Q: What does r2SCAN+rVV10 give for La2CI2 in R-3m?
A: The conventional cell volume (hexagonal axes, Z = 3) is 472.7 Å³.

Task: estimate the r2SCAN meta-GGA result for Y3HfN4 in Cmmm.
Answer: conventional cell volume (Z = 2) 219.0 Å³ and volume per atom 13.69 Å³

Task: estimate the r2SCAN+rVV10 result for ordered SnTe0.25S0.75 in Pm.
Answer: conventional cell volume 214.2 Å³, number of atoms in the cell 8 and volume per atom 26.77 Å³

Q: What does r2SCAN+rVV10 give for Cs4Ge3Br10 in I4/mmm?
A: The conventional cell volume (34 atoms) is 1194 Å³ and the volume per atom is 35.12 Å³.

Task: estimate the r2SCAN+rVV10 result for Cd5Sn in P-6m2.
Answer: conventional cell volume 133.1 Å³ and number of formula units Z 1

Task: estimate the DFT (PBEsol) result for Pt4Se3S in I-42m.
Answer: conventional cell volume 328.4 Å³, number of formula units Z 2 and volume per atom 20.52 Å³

Q: What does r2SCAN meta-GGA give for TaPt2 in Cmcm?
A: The conventional cell volume (Z = 4) is 193.4 Å³ and the volume per atom is 16.11 Å³.

Task: estimate the r2SCAN+rVV10 result for intermetallic Mg2CdPt3Zn2 in Immm.
Answer: conventional cell volume (16 atoms) 245.8 Å³

Q: What does HSE06 hybrid DFT give for La2W3O12 in C2/c?
A: The conventional cell volume is 1043 Å³, the number of atoms in the cell is 68 and the volume per atom is 15.34 Å³.

Q: What does r2SCAN meta-GGA give for Zn4SSeTe2 in P3m1?
A: The conventional cell volume is 198.3 Å³ and the number of formula units Z is 1.

Task: estimate the vdW-DF-cx result for yttrium scandium bismuth telluride (Y2Sc2BiTe3) in Cmmm.
Answer: conventional cell volume (Z = 2) 437.0 Å³

Q: What does r2SCAN meta-GGA give for InAlAsSb in P2_1/m?
A: The conventional cell volume is 195.5 Å³, the number of atoms in the cell is 8 and the volume per atom is 24.44 Å³.

Task: estimate the r2SCAN meta-GGA result for calcium iron oxide (CaFeO2) in R-3m.
Answer: conventional cell volume (hexagonal axes, Z = 3) 138.6 Å³

Task: estimate the r2SCAN meta-GGA result for radium osmium oxide (RaOs2O6) in Fd-3m.
Answer: conventional cell volume (72 atoms) 1033 Å³

Task: estimate the r2SCAN meta-GGA result for lead copper scandium sulfide (PbCuScS3) in Cmcm.
Answer: conventional cell volume (24 atoms) 479.3 Å³ and volume per atom 19.97 Å³

Q: What does WC give for scandium gallium nitride (Sc5Ga2N7) in R-3m?
A: The conventional cell volume (hexagonal axes, Z = 3) is 451.6 Å³ and the volume per atom is 10.75 Å³.

Task: estimate the r2SCAN+U result for Gd2Ni(SO4)2(TeO3)2 in P-1.
Answer: conventional cell volume (21 atoms) 289.6 Å³

Q: What does PET-OMAD-S (machine-learned potential) give for Ta2CN in C2/m?
A: The conventional cell volume is 171.7 Å³ and the number of formula units Z is 4.

Task: estimate the PBE+D3(BJ) result for magnesium tin oxide (MgSnO2) in P4mm.
Answer: conventional cell volume 68.45 Å³ and number of atoms in the cell 4

Task: estimate the r2SCAN meta-GGA result for hexagonal MgB2.
Answer: conventional cell volume 28.65 Å³ and number of atoms in the cell 3

Task: estimate the r2SCAN+rVV10 result for barium tungsten nitride (BaW4N5) in P4/mmm.
Answer: conventional cell volume (Z = 1) 133.6 Å³

Q: What does HSE06 hybrid DFT give for NaLa2CuW4O16 in P1?
A: The conventional cell volume is 329.0 Å³ and the number of atoms in the cell is 24.

Q: What does r2SCAN+rVV10 give for yttrium indium telluride (YInTe2) in P2/m?
A: The conventional cell volume (8 atoms) is 275.1 Å³ and the volume per atom is 34.39 Å³.

Task: estimate the optB88-vdW result for BeSiP2 in P-6m2.
Answer: conventional cell volume (Z = 1) 68.37 Å³

Task: estimate the MACE-MPA-0 (machine-learned potential) result for orthorhombic perovskite SrZrO3 in Pnma.
Answer: conventional cell volume (20 atoms) 287.3 Å³ and volume per atom 14.36 Å³

Task: estimate the r2SCAN meta-GGA result for tantalum beryllium boride (Ta4BeB3) in Pmm2.
Answer: conventional cell volume 92.64 Å³ and number of atoms in the cell 8

Q: What does r2SCAN meta-GGA give for Hf3PtCu2Zn3 in P-62m?
A: The conventional cell volume is 145.8 Å³, the number of atoms in the cell is 9 and the volume per atom is 16.19 Å³.

Task: estimate the PET-OMat-S (machine-learned potential) result for TiSiO4 in P2_1/c.
Answer: conventional cell volume 111.5 Å³, number of atoms in the cell 12 and volume per atom 9.295 Å³

Task: estimate the HSE06+D3 result for thallium silver niobium selenide (TlAg2NbSe4) in I-42m.
Answer: conventional cell volume (Z = 2) 438.6 Å³ and volume per atom 27.41 Å³

Q: What does MS2 give for AlB2-type HfB2 in P6/mmm?
A: The conventional cell volume (3 atoms) is 29.26 Å³.

Q: What does r2SCAN+rVV10 give for ordered SrCl0.4Br1.6 in P4/n?
A: The conventional cell volume (30 atoms) is 908.4 Å³.

Q: What does rev-vdW-DF2 give for FeC4O4 in Ibam?
A: The conventional cell volume is 505.6 Å³ and the number of formula units Z is 4.